First-principles data

[r2SCAN+SOC] V6Cr2Mo3In (Immm), at 9 GPa: density of states within about 0.4 eV of the Fermi level = 0.739 states/eV per atom
[SevenNet-l3i5 (machine-learned potential)] Mn₂AgSbTe₄ (I4̄2m, No. 121) (remark: not the ground state): bulk modulus = 32 GPa
[DFT (r2SCAN)] NaClF₆ (R3̄, No. 148) (remark: without LO-TO splitting): highest zone-center phonon frequency = 570 cm⁻¹
[DFT (r2SCAN)] KBOC (R3m, No. 160): powder d = 0.75 pm/V, largest d with pump and harmonic polarised alike = 1.06 pm/V, Miller ratio = 0.266 pm/V
[EAM (force field)] intermetallic Fe₆CoPtNi₄ (Amm2, No. 38): shear modulus (Hill average) = 47.67 GPa, Young's modulus (Hill average) = 129.1 GPa, Poisson's ratio (Hill average) = 0.353, longitudinal speed of sound in a polycrystal = 4.601 km/s, transverse speed of sound in a polycrystal = 2.191 km/s, elastic Debye temperature = 325.2 K
[DFT-PBEsol] Sr2PtPd3Ga4 (P-4m2): computed band gap = 0.0 eV
[DFT (r2SCAN)] intermetallic Hf₂Ir₃Pt₃ (Pmmm, No. 47): volume = 16 Å³ per atom
[DFT (r2SCAN)] FeCo2Ir (P4/mmm): interband ε2 (3 eV) = 16, interband ε2 (5 eV) = 6.4
[DFT (r2SCAN)] rubidium sodium beryllium oxide Rb₇NaBe₂O₆ (P1̄, No. 2): mean Bader charge (Rb) = 0.79 e, mean Bader charge (Na) = 0.85 e, mean Bader charge (Be) = 1.72 e, mean Bader charge (O) = -1.64 e
[r2SCAN shifted to the HSE06 gap + SOC] C6H8I4N4Pb (C2/c): refractive index at long wavelengths = 2.22, electronic permittivity = 4.92, refractive index at 589 nm = 2.47, birefringence at long wavelengths = 0.291, birefringence at 589 nm = 0.343, onset of direct absorption at 1 per μm = 1.78 eV
[r2SCAN+rVV10 on a learned potential's paths] galena (lead(II) sulfide) (Fm3̄m, No. 225), Pbᵢ migration, ion charge: 2, path: the easiest: migration barrier = 0.84 eV
[PBEsol+DMFT] cesium cadmium nickel fluoride Cs₂CdNiF₆ (Fm3̄m, No. 225) (remark: not the ground state): largest lasting moment of a d shell in the paramagnet = 1.938 μB, largest instantaneous moment of a d shell = 1.954 μB
[DFT (r2SCAN)] TiGeO₄ (I4̄m2, No. 119): mean phonon frequency (Ti) = 349 cm-1, mean phonon frequency (Ge) = 270 cm-1, mean phonon frequency (O) = 480 cm-1
[r2SCAN+U] calcium chromium hafnium oxide CaCr₂HfO₆ (R3, No. 146): sizes of spin moments (with spin-orbit coupling, Cr) = 2.41 μB
[DFT (r2SCAN)] intermetallic CuAg₆Au₅ (Immm, No. 71): resistivity times mean free path along worst axis = 10.8 ×10⁻¹⁶ Ω m²
[DFT (r2SCAN)] Au₃Nd₁₀As₈O₁₀ (I4/m, No. 87): formation energy = -2.4 eV per atom
[DFT (r2SCAN)] Zn₂NpO₁₀P₂ (C2/m, No. 12): nearest neighbours (P–O) = 1.53 Å, nearest neighbours (Np–O) = 1.85 Å, nearest neighbours (Zn–O) = 2.04 Å
[hybrid DFT (HSE06)] Ni₆Co₆W₂NbTa (Imm2, No. 44) (remark: doubtful: it includes the strain energy of another functional's geometry): formation energy = 0.2 eV per atom
[r2SCAN + SOC] InAsO3 (Pnma): r2SCAN gap with the coupling = 2.59 eV
[DFT (r2SCAN)] Ta2CrB6 (P6/mmm), (11-26) surface: work function = 4.4 eV
[DFT (r2SCAN)] barium ruthenium oxide Ba₂RuO₅ (I4mm, No. 107): density = 5.43 g/cm³, energy above competing phases = 106 meV/atom, cohesive energy = 5.13 eV/atom
[DFT (LDA)] monazite-type calcium sulphate: computed widest gap near the Fermi level = 6.031 eV, computed gap between filled and empty levels = 6.031 eV
[DFT (r2SCAN)] intermetallic La₄PdCu₃ (Pmm2, No. 25): elastic constant (C11) = 69.0 GPa, elastic constant (C12) = 40.7 GPa, elastic constant (C13) = 48.2 GPa, elastic constant (C22) = 77.4 GPa, elastic constant (C23) = 47.9 GPa, elastic constant (C33) = 60.3 GPa
[r2SCAN+U shifted to the HSE06 gap] Ba2CaV2Si4O14 (P1): onset of direct absorption at 1 per μm = 3.45 eV, computed onset above band gap = 0.10 eV, onset of direct absorption at 10 per μm = 6.36 eV, direct absorption at 589 nm = 0.00 per μm, efficiency of an ideal solar cell 0.5 μm thick by direct absorption = 0.6 %